Computed values

We ran DFT (r2SCAN) on Ba6PtAu2O (P21/c, monoclinic) and found that its plasma frequency is 1.75 eV, its rms Fermi velocity is 2.69 ×10⁵ m/s, its resistivity times mean free path is 46.3 ×10⁻¹⁶ Ω m², its lowest plasma frequency is 1.53 eV, its highest plasma frequency is 2.02 eV and its resistivity times mean free path along best axis is 36.2 ×10⁻¹⁶ Ω m².

We ran DFT (r2SCAN) on Au7Zn3Ga (C2/m, monoclinic) and found that its plasma frequency is 6.38 eV, its rms Fermi velocity is 10.3 ×10⁵ m/s, its resistivity times mean free path is 12.9 ×10⁻¹⁶ Ω m², its lowest plasma frequency is 5.90 eV, its highest plasma frequency is 7.20 eV and its resistivity times mean free path along best axis is 10.4 ×10⁻¹⁶ Ω m².

When MgRh6As4 (P-6m2, hexagonal) is calculated with DFT (r2SCAN), the plasma frequency is 2.70 eV, the rms Fermi velocity is 3.09 ×10⁵ m/s, the resistivity times mean free path is 22.9 ×10⁻¹⁶ Ω m², the lowest plasma frequency is 2.65 eV, the highest plasma frequency is 2.80 eV and the resistivity times mean free path along best axis is 21.9 ×10⁻¹⁶ Ω m².

When SrRh6Se8 (R-3, rhombohedral) is calculated with DFT (r2SCAN), the plasma frequency is 1.50 eV, the rms Fermi velocity is 2.10 ×10⁵ m/s, the resistivity times mean free path is 49.4 ×10⁻¹⁶ Ω m², the lowest plasma frequency is 1.19 eV, the highest plasma frequency is 1.63 eV and the resistivity times mean free path along best axis is 43.9 ×10⁻¹⁶ Ω m².

We ran DFT (r2SCAN) on ScMg4Zn5 (P4/mmm, tetragonal) and found that its plasma frequency is 5.92 eV, its rms Fermi velocity is 8.25 ×10⁵ m/s, its resistivity times mean free path is 12.6 ×10⁻¹⁶ Ω m², its lowest plasma frequency is 5.48 eV, its highest plasma frequency is 6.13 eV and its resistivity times mean free path along best axis is 12.5 ×10⁻¹⁶ Ω m².

We ran DFT (r2SCAN) on BaAu4Sn (Cmcm) and found that its plasma frequency is 4.28 eV, its rms Fermi velocity is 9.08 ×10⁵ m/s, its resistivity times mean free path is 25.7 ×10⁻¹⁶ Ω m², its lowest plasma frequency is 3.53 eV, its highest plasma frequency is 4.87 eV and its resistivity times mean free path along best axis is 19.9 ×10⁻¹⁶ Ω m².

We ran DFT (r2SCAN) on YCuPO (P4/nmm) and found that its plasma frequency is 3.62 eV, its rms Fermi velocity is 4.79 ×10⁵ m/s, its resistivity times mean free path is 18.5 ×10⁻¹⁶ Ω m², its lowest plasma frequency is 0.93 eV, its highest plasma frequency is 4.38 eV and its resistivity times mean free path along best axis is 12.7 ×10⁻¹⁶ Ω m².

We ran DFT (r2SCAN) on Hf4Ta2Zn3C3 (C2/c) and found that its plasma frequency is 2.99 eV, its rms Fermi velocity is 3.96 ×10⁵ m/s, its resistivity times mean free path is 22.9 ×10⁻¹⁶ Ω m², its lowest plasma frequency is 2.15 eV, its highest plasma frequency is 3.43 eV and its resistivity times mean free path along best axis is 17.9 ×10⁻¹⁶ Ω m².

We ran DFT (r2SCAN) on SrIrGa2 (R-3m, rhombohedral) and found that its plasma frequency is 4.74 eV, its rms Fermi velocity is 7.16 ×10⁵ m/s, its resistivity times mean free path is 17.8 ×10⁻¹⁶ Ω m², its lowest plasma frequency is 1.56 eV, its highest plasma frequency is 5.71 eV and its resistivity times mean free path along best axis is 12.7 ×10⁻¹⁶ Ω m².

We ran DFT (r2SCAN) on Cr3Fe3SiAs2 (P-62m) and found that its plasma frequency is 1.60 eV, its rms Fermi velocity is 1.49 ×10⁵ m/s, its resistivity times mean free path is 31.3 ×10⁻¹⁶ Ω m², its lowest plasma frequency is 1.55 eV, its highest plasma frequency is 1.62 eV and its resistivity times mean free path along best axis is 30.7 ×10⁻¹⁶ Ω m².

We ran DFT (r2SCAN) on Ta3PtN (P21/m, monoclinic) and found that its plasma frequency is 3.45 eV, its rms Fermi velocity is 3.52 ×10⁵ m/s, its resistivity times mean free path is 15.5 ×10⁻¹⁶ Ω m², its lowest plasma frequency is 2.41 eV, its highest plasma frequency is 4.21 eV and its resistivity times mean free path along best axis is 11.3 ×10⁻¹⁶ Ω m².

When Mo3C2 (R-3c, rhombohedral) is calculated with DFT (r2SCAN), the plasma frequency is 4.49 eV, the rms Fermi velocity is 3.40 ×10⁵ m/s, the resistivity times mean free path is 8.82 ×10⁻¹⁶ Ω m², the lowest plasma frequency is 4.49 eV, the highest plasma frequency is 4.50 eV and the resistivity times mean free path along best axis is 8.44 ×10⁻¹⁶ Ω m².

We ran DFT (r2SCAN) on WCoP (P21/m, monoclinic) and found that its plasma frequency is 1.84 eV, its rms Fermi velocity is 2.01 ×10⁵ m/s, its resistivity times mean free path is 31.7 ×10⁻¹⁶ Ω m², its lowest plasma frequency is 1.44 eV, its highest plasma frequency is 2.39 eV and its resistivity times mean free path along best axis is 19.7 ×10⁻¹⁶ Ω m².

We ran DFT (r2SCAN) on Pd8Ge (I4/mmm, tetragonal) and found that its plasma frequency is 4.99 eV, its rms Fermi velocity is 3.35 ×10⁵ m/s, its resistivity times mean free path is 8.04 ×10⁻¹⁶ Ω m², its lowest plasma frequency is 4.77 eV, its highest plasma frequency is 5.39 eV and its resistivity times mean free path along best axis is 7.03 ×10⁻¹⁶ Ω m².

We ran DFT (r2SCAN) on La2Zn6In (P-3m1) and found that its plasma frequency is 4.11 eV, its rms Fermi velocity is 4.95 ×10⁵ m/s, its resistivity times mean free path is 15.8 ×10⁻¹⁶ Ω m², its lowest plasma frequency is 3.87 eV, its highest plasma frequency is 4.55 eV and its resistivity times mean free path along best axis is 12.4 ×10⁻¹⁶ Ω m².

We ran r2SCAN+rVV10 on Ba2GaSb2 (Ibam, orthorhombic) and found that its plasma frequency is 2.04 eV, its rms Fermi velocity is 3.86 ×10⁵ m/s, its resistivity times mean free path is 52.8 ×10⁻¹⁶ Ω m², its lowest plasma frequency is 1.19 eV, its highest plasma frequency is 3.00 eV and its resistivity times mean free path along best axis is 29.3 ×10⁻¹⁶ Ω m².

We ran DFT (r2SCAN) on Hf2Pt2Au (P4/mbm) and found that its plasma frequency is 4.44 eV, its rms Fermi velocity is 4.95 ×10⁵ m/s, its resistivity times mean free path is 13.7 ×10⁻¹⁶ Ω m², its lowest plasma frequency is 3.71 eV, its highest plasma frequency is 5.62 eV and its resistivity times mean free path along best axis is 9.56 ×10⁻¹⁶ Ω m².

When WRuB (C2/m, monoclinic) is calculated with DFT (r2SCAN), the plasma frequency is 4.84 eV, the rms Fermi velocity is 4.66 ×10⁵ m/s, the resistivity times mean free path is 10.3 ×10⁻¹⁶ Ω m², the lowest plasma frequency is 4.39 eV, the highest plasma frequency is 5.17 eV and the resistivity times mean free path along best axis is 8.51 ×10⁻¹⁶ Ω m².

When Ca2CuZn5 (Cmcm, orthorhombic) is calculated with DFT (r2SCAN), the plasma frequency is 4.45 eV, the rms Fermi velocity is 5.75 ×10⁵ m/s, the resistivity times mean free path is 15.3 ×10⁻¹⁶ Ω m², the lowest plasma frequency is 3.59 eV, the highest plasma frequency is 4.96 eV and the resistivity times mean free path along best axis is 12.8 ×10⁻¹⁶ Ω m².

We ran DFT (r2SCAN) on Mg4Cu2Zn3 (C2/m) and found that its plasma frequency is 6.40 eV, its rms Fermi velocity is 9.87 ×10⁵ m/s, its resistivity times mean free path is 12.7 ×10⁻¹⁶ Ω m², its lowest plasma frequency is 5.52 eV, its highest plasma frequency is 7.57 eV and its resistivity times mean free path along best axis is 9.40 ×10⁻¹⁶ Ω m².

We ran DFT (r2SCAN) on Sc4SiCBi (Cmcm, orthorhombic) and found that its plasma frequency is 2.22 eV, its rms Fermi velocity is 2.33 ×10⁵ m/s, its resistivity times mean free path is 25.3 ×10⁻¹⁶ Ω m², its lowest plasma frequency is 2.10 eV, its highest plasma frequency is 2.30 eV and its resistivity times mean free path along best axis is 23.3 ×10⁻¹⁶ Ω m².

When Mg2Ag2In (C2/c, monoclinic) is calculated with DFT (r2SCAN), the plasma frequency is 6.32 eV, the rms Fermi velocity is 10.8 ×10⁵ m/s, the resistivity times mean free path is 13.8 ×10⁻¹⁶ Ω m², the lowest plasma frequency is 5.83 eV, the highest plasma frequency is 6.71 eV and the resistivity times mean free path along best axis is 12.5 ×10⁻¹⁶ Ω m².

When β-Sr2GeN2 is calculated with DFT (r2SCAN), the plasma frequency is 0.68 eV, the rms Fermi velocity is 2.93 ×10⁵ m/s, the resistivity times mean free path is 332 ×10⁻¹⁶ Ω m², the lowest plasma frequency is 0.27 eV, the highest plasma frequency is 1.00 eV and the resistivity times mean free path along best axis is 169 ×10⁻¹⁶ Ω m².

We ran DFT (r2SCAN) on SrZn2GaSi (I4mm, tetragonal) and found that its plasma frequency is 4.88 eV, its rms Fermi velocity is 8.64 ×10⁵ m/s, its resistivity times mean free path is 19.0 ×10⁻¹⁶ Ω m², its lowest plasma frequency is 3.60 eV, its highest plasma frequency is 5.41 eV and its resistivity times mean free path along best axis is 16.0 ×10⁻¹⁶ Ω m².